Simulation summary

Crystal, Symmetry, Method, Result
copper indium disulfide (CuInS2), R3m, PBE+D3, cell volume V (hexagonal axes) 236.3 Å³; number of formula units Z 3; volume per atom 19.69 Å³
niobium(IV) carbide (NbC), P63/mmc, PBE, cell volume 52.91 Å³; number of formula units Z 2
HfMo2N2Ti, Pm, SevenNet-l3i5 (machine-learned potential), unit cell volume 76.99 Å³; number of atoms in the cell 6; volume per atom 12.83 Å³
InGaAlAs3, Cm, HSE06, volume of the conventional unit cell (Z = 2) 295.6 Å³
1T-hafnium(IV) selenide, -, PBE+D3(BJ), volume of the unit cell (3 atoms) 72.64 Å³
BCaLiN2, I-4m2, AM05+U, unit cell volume 160.7 Å³; number of atoms in the cell 10
CdMg4S4Se, I-4m2, r2SCAN, conventional cell volume 477.9 Å³; number of formula units Z 2; volume per atom 23.89 Å³
NaSb2Se4Tl, C2/m, PBEsol, unit cell volume (Z = 2) 424.2 Å³
CMo2N2Zr, I4/mmm, r2SCAN, volume of the unit cell (12 atoms) 131.6 Å³
As3H2NaO9, P-1, r2SCAN, unit cell volume (30 atoms) 348.3 Å³
CaYS2, P4/mmm, WC, volume of the conventional unit cell 84.56 Å³; number of atoms in the cell 4
HgCdS2, P3m1, PET-MAD-S 1.6 (machine-learned potential), unit cell volume 103.1 Å³; number of formula units Z 1
PdRh2Zn3, P4/mmm, r2SCAN, cell volume 80.87 Å³; number of atoms in the cell 6; volume per atom 13.48 Å³
W2P, Pnma, r2SCAN, cell volume (12 atoms) 178.3 Å³; volume per atom 14.86 Å³
B2 RuSc, Pm-3m, revTPSS, cell volume V 32.26 Å³; number of formula units Z 1
Hg4SSe2Te, P-4m2, r2SCAN, cell volume V 240.3 Å³; number of formula units Z 1
AuO2Y, R-3m, r2SCAN, "unit cell volume (hexagonal axes, Z = 3) 198.0 Å³; volume per atom 16.50 Å³"
In3P2Sb, I-4m2, r²SCAN+rVV10, conventional cell volume 340.2 Å³; number of atoms in the cell 12
Co2Fe8SiSn, I4/mmm, r2SCAN, cell volume V 293.5 Å³; number of formula units Z 2
Mo6SbTe8, R-3, PBE, unit cell volume (hexagonal axes) 1154 Å³; number of atoms in the cell 45; volume per atom 25.65 Å³
SrAgAuIn, R3m, r2SCAN, "unit cell volume (hexagonal axes, 12 atoms) 309.4 Å³"
strontium metavanadate (SrV2O6), C2/m, r2SCAN, conventional cell volume 235.6 Å³; number of formula units Z 2
BeSiSb2, Amm2, PBEsol, volume of the conventional unit cell (Z = 8) 776.7 Å³; volume per atom 24.27 Å³
AlB2-type lutetium diboride, -, r2SCAN, cell volume V (Z = 1) 33.33 Å³
HfO8Sn3, P-4m2, PBE, unit cell volume (Z = 1) 141.2 Å³
Nb2MoReSe8, P3m1, rVV10, conventional cell volume 265.8 Å³; number of formula units Z 1
InMnPtRh, F-43m, HSE06, unit cell volume (Z = 4) 254.7 Å³
4H-NbSe2, P-6m2, r²SCAN+rVV10, volume of the unit cell (Z = 4) 268.9 Å³
TiHfSiGe, Pmmm, PBEsol, cell volume 130.9 Å³; number of formula units Z 2
Nb2Pd3Se8, Pbam, r2SCAN, unit cell volume 609.4 Å³; number of atoms in the cell 26; volume per atom 23.44 Å³
GaInN2, P3m1, PET-MAD-S 1.6 (machine-learned potential), volume of the conventional unit cell 53.77 Å³; number of atoms in the cell 4
As4SiTe7, P-3m1, rev-vdW-DF2, conventional cell volume (Z = 1) 328.7 Å³